First-principles data

## Rh
SCAN results
unit cell volume: 54.26 Å³
number of atoms in the cell: 4

## Co2MnS4 (Fd-3m, No. 227)
r2SCAN results
unit-cell volume: 896.0 Å³
number of formula units Z: 8
volume per atom: 16.00 Å³